Computed values

La₂Pt₃Ge (space group No. 166) by r2SCAN meta-GGA => cell volume V (hexagonal axes, Z = 3) 359.3 Å³
AlCl₃ (aluminum chloride) (space group No. 63) by PET-MAD-S 1.6 (machine-learned potential) => unit cell volume (Z = 12) 1143 Å³
Heusler Rh₂MnGe (space group No. 225) by vdW-DF3-opt2 => conventional cell volume 218.1 Å³, number of formula units Z 4, volume per atom 13.63 Å³
Cs₂P₃ (space group No. 69) by r2SCAN meta-GGA => unit cell volume (Z = 8) 1453 Å³
KScS₂ (space group No. 164) by OFR2 => unit cell volume (Z = 1) 90.58 Å³
CsBaCa₂SiAs (space group No. 129) by r2SCAN meta-GGA => unit cell volume 425.5 Å³, number of atoms in the cell 12
Ca₃N₂ (calcium nitride) (space group No. 12) by r2SCAN meta-GGA => conventional cell volume 512.7 Å³, number of atoms in the cell 30
CsCr₅S₈ (space group No. 12) by DFT (PBE) => volume of the conventional unit cell 538.4 Å³, number of formula units Z 2
NiAl₂Si (space group No. 62) by r2SCAN meta-GGA => volume of the unit cell 222.2 Å³, number of atoms in the cell 16
BaLaAu₂Zn₂ (space group No. 164) by PET-OMAD-S (machine-learned potential) => cell volume (6 atoms) 148.2 Å³
EuNi2Si2 (space group I4/mmm) by MACE-MPA-0 (machine-learned potential) => volume of the conventional unit cell 159.9 Å³, number of formula units Z 2
24R-zinc sulfide (space group No. 160) by PET-OMAD-S (machine-learned potential) => unit cell volume (hexagonal axes, 48 atoms) 922.7 Å³, volume per atom 19.22 Å³
Cd3PbS4 (space group Amm2) by DFT (PBEsol) => cell volume (Z = 2) 431.2 Å³
RbNaZrF₆ (space group No. 129) by r2SCAN meta-GGA => conventional cell volume 320.8 Å³, number of formula units Z 2, volume per atom 17.82 Å³
AuPb (space group P21/m) by DFT (PBEsol) => conventional cell volume (4 atoms) 93.75 Å³
PtSeTe (space group No. 156) by PBE+D3(BJ) => volume of the unit cell (Z = 1) 65.32 Å³, volume per atom 21.77 Å³
Ca₂Co₃Zn₆Al₈ (space group No. 166) by r2SCAN meta-GGA => cell volume (hexagonal axes, Z = 3) 867.0 Å³
MgZrSb (space group No. 129) by DFT-LDA => conventional cell volume 134.0 Å³, number of atoms in the cell 6
Li2TlGaSe4 (space group I-42m) by r2SCAN meta-GGA => volume of the unit cell (16 atoms) 400.0 Å³
Cs₃LaCl₆ (space group No. 225) by r2SCAN meta-GGA => conventional cell volume (40 atoms) 1752 Å³
Cd₄HgTe₂Se₃ (space group No. 8) by r2SCAN meta-GGA => cell volume (20 atoms) 630.7 Å³, volume per atom 31.53 Å³
HfWO5 (space group Pm) by r2SCAN meta-GGA => conventional cell volume 94.89 Å³, number of formula units Z 1, volume per atom 13.56 Å³
KEuCu₂F₈ (space group No. 97) by r²SCAN+U => volume of the conventional unit cell 333.6 Å³, number of formula units Z 2
Na₂NiC₆ (space group No. 123) by HSE06 hybrid DFT => conventional cell volume (Z = 1) 128.9 Å³, volume per atom 14.32 Å³